First-principles data

crystal & space group & method & theoretical energy band gap [eV] \\
\hline
Pb2CdI6 & P-31m & HSE06 & 3.05 \\